First-principles data

Fm-3m Al(100) on Pm-3m KZnF3(100) by r²SCAN+rVV10 (remark: this method failed a lab check: work of separation) -> work of separation W_sep 0.646 J m⁻²
Ca8RhAu2 in C2/m, no. 12 by DFT (r2SCAN) -> imaginary part of the dielectric constant due to interband transitions at 3 eV 4.0, imaginary part of the dielectric constant due to interband transitions at 5 eV 4.9
TaNbMnB4 in Imm2, no. 44, (010) slab, 8.0 Å slab by hybrid DFT (HSE06) -> calculated VBM–CBM gap 0.00 eV
CuHgF4 in I4/mcm, no. 140 by DFT (r2SCAN) -> formation energy per atom -1.73 eV/atom
Ba2SrSeO6 in Fm-3m, no. 225 by DFT (r2SCAN) -> Froehlich coupling parameter of the electron polaron 2.48, Eb (electron polaron) 133 meV, effective mass of the electron polaron 0.87 m₀, hole Fröhlich parameter αh 5.64, average LO phonon energy 52 meV
marrite (AgPbAsS3), H_{i}, under the most favorable growth conditions for the defect by r²SCAN with HSE06 band edges -> defect formation energy E^f for a mid-gap Fermi level 1.21 eV
CuRhS2 in R3m by DFT (r2SCAN) -> in-plane (ab) hole effective mass 2.1 m₀, c-axis hole effective mass 2.1 m₀
Co2NiB in C2, no. 5, Cu_{Ni}, 1 out of 8 by DFT-PBEsol -> unit-cell parameter a 11.83 angstrom, cell length b 4.099 angstrom, unit-cell parameter c 8.368 angstrom, mean dopant–neighbour distance over the 13 closest atoms 2.409 angstrom, change in average atomic volume 0.315 %
orthorhombic ZrSi2(010)/tetragonal TlAlF4(001) by r²SCAN+rVV10 -> shortest interatomic distance across the interface 2.56 angstrom, potential step due to the interface dipole 2.24 eV
La2Ni4PtGe3 in P-4m2, no. 115 by DFT (r2SCAN) -> density of states at the Fermi energy including spin-orbit interaction 0.71 per eV per atom
Mg4Pd5Sn4 in R3m, no. 160 by DFT (r2SCAN) -> NN Mg–Pd separation 2.66 angstrom, NN Pd–Sn separation 2.69 angstrom
MnPdSb4 in P2/m, no. 10, (001) slab, Sb termination above Mn and, on the other side, Sb termination above Pd by DFT (r2SCAN) -> averaged surface energy E_surf 0.74 J m⁻², tensile surface stress averaged over both faces and all in-plane directions 0.6 N/m
Pd2InGaSn2 in P-4m2 by TM -> average DOS within approximately ±0.4 eV of the Fermi level 0.373 states/eV per atom, E_mix (ref. PdInSn and PdGaSn, both F-43m) 10.58 meV/atom
SrPdAs in P6_3/mmc, no. 194 by DFT (r2SCAN) -> Sr-projected mean phonon frequency 103 cm⁻¹, Pd-projected mean phonon frequency 111 cm⁻¹, As-projected mean phonon frequency 144 cm⁻¹
RbGd2CuTe4 in Cmcm, no. 63 by r²SCAN+rVV10 -> mean atomic volume 32.2 Å³ per atom
PtAlSn in F-43m, no. 216 by PET-OMat-S (machine-learned potential) -> mean atomic volume 20.2 Å³ per atom